{"compound": "PtSeS", "space_group": "P21/m, monoclinic", "system": "temp. 300 K", "method": "r2SCAN+rVV10", "median speed (heat carriers along the best direction) [km/s]": 2.2, "median lifetime (heat carriers along the best direction) [ps]": 36}
{"compound": "SrFe3O(PO4)3", "space_group": "P21/m", "system": "at 300 K", "method": "r2SCAN+U", "median speed (heat carriers along the worst direction) [km/s]": 1.7, "median lifetime (heat carriers along the worst direction) [ps]": 7.0}